Within DFT (r2SCAN), Ag$_2$RhGa (P4/mmm) is found to have a Ga quadrupolar coupling constant C$_Q$ (absolute value) of 25.1 MHz and a max. NQR freq. (Ga) of 12.6 MHz.
RhGeF$_6$ (P$\bar{1}$) was studied in DFT (r2SCAN), where its volume magnetization μ$_{0M}$ equals 0.12 T.
Within DFT (r2SCAN), BaLaFeSnO$_6$ (Pc) (moments aligned ferromagnetically) is found to have a net spin moment of 0.50 μB per atom.
Within PET-MAD-S 1.6 (machine-learned potential), Mg$_4$AlSn (P4/mmm) is found to have a lowest zone-center optical phonon frequency (negative if imaginary) of 99.99 cm⁻¹.